Formula & Symmetry & System & Method & Remark & Result \\
\hline
1L-arsenene supported on TaN(100) & - & - & r²SCAN+rVV10 & - & height of the monolayer above the substrate surface 2.647 Å; contact work function 3.119 eV; vacuum level shift on adding the 2D layer 0.814 eV \\
Ba$_{2}$PuO$_{5}$(OH) & P1, triclinic & - & r²SCAN+U & - & convex hull distance ΔE$_{hull}$ 50 meV/atom; density ρ 6.36 g/cm^3 \\
GdPt$_{3}$ & Pm$\bar{3}$m, cubic & - & r2SCAN meta-GGA & - & normalized volume derivative of the magnetic moment, (V/M)(dM/dV) 0.03; modulus of hydrostatic compression 182 GPa \\
Ruddlesden-Popper Sr2HfO4 & I4/mmm & Al on Hf's site & r²SCAN with HSE06 band edges & further charges may be stable; The perfect crystal gains by a distortion that a defect or a carrier set off in another calculation, so it is probably unstable at 0 K, and these numbers are for the undistorted form & PL FWHM (300 K, electron capture, initial charge 0) 0.74 eV \\
Zr$_{3}$BP & Cmcm, orthorhombic & - & r2SCAN meta-GGA & - & interband contribution to ε$_{2}$ at 3 eV 14; interband contribution to ε$_{2}$ at 5 eV 8.9 \\
AuGaS$_{2}$ & Ibam, orthorhombic & - & r²SCANh & without LO-TO splitting & highest optical phonon frequency at Γ 397 1/cm \\
Cd$_{2}$Zn$_{3}$Al & R$\bar{3}$m, rhombohedral & - & vdW-DF-cx & - & calculated band-gap energy 0.00 eV \\
Cs$_{3}$Sc$_{2}$Cl$_{9}$ & R$\bar{3}$c, rhombohedral & - & r²SCAN + SOC & - & spin-splitting energy ΔE (VB) 0.00 meV; valence-band spin-splitting constant 0.00 eV Å; conduction-band spin splitting 0.00 meV; k-linear conduction-band spin-splitting coefficient 0.00 eV Å \\